Calculated properties

1. RbPbPrBr6 (P-31c, trigonal): r2SCAN+rVV10 volume of the unit cell (18 atoms) 718.9 Å³, volume per atom 39.94 Å³
2. Ca12Al14O33 (P1, triclinic): DFT-r2SCAN volume of the unit cell 859.6 Å³, number of formula units Z 1
3. Sr2Ir2InSi (P4mm, tetragonal): DFT-HSE06 volume of the unit cell (6 atoms) 146.5 Å³
4. FeCu2 (Fm-3m, cubic): EAM (force field) volume of the unit cell (Z = 4) 177.5 Å³
5. YAl2 (Fd-3m, cubic): r2SCAN+D4 volume of the unit cell (24 atoms) 480.2 Å³, volume per atom 20.01 Å³
6. ilmenite FeTiO3: DFT-PBE volume of the unit cell (hexagonal axes, 30 atoms) 316.5 Å³
7. RhIn6 (P4/mmm): DFT-r2SCAN volume of the unit cell (7 atoms) 167.1 Å³
8. tetragonal ZrOS: MACE-MPA-0 (machine-learned potential) volume of the unit cell (Z = 2) 83.56 Å³, volume per atom 13.93 Å³